DFT results

InP(110) with an Ag₃Sn(100) overlayer | r²SCAN+rVV10 (remark: this method failed a lab check: work of separation) | work per unit area to separate the interface into two free surfaces 1.00 J/m2
cubic GeTe(100) with a Ni₃P(110) overlayer | r²SCAN+rVV10 (remark: this method failed a lab check: work of separation) | work per unit area to separate the interface into two free surfaces 1.47 J/m2